Formula, Symmetry, Method, Result
MoO2S2Sn, "P3m1, no. 156", r²SCAN+rVV10, net moment per formula unit 0.00 μB
gamma-CuI, "F-43m, no. 216", r²SCAN+rVV10, magnetic moment 0.00 μB per formula unit